Simulation summary

- Na₂ZrSe₃ in C2/m, V_Zr× defect, Zr-rich: r²SCAN net magnetic moment change Δμ 0.0 Bohr magnetons
- DyOF in R-3m: BSE on r2SCAN F K-edge linear dichroism 1.00 Mb, BSE core-exciton binding energy of the first F K-edge peak 0.7 eV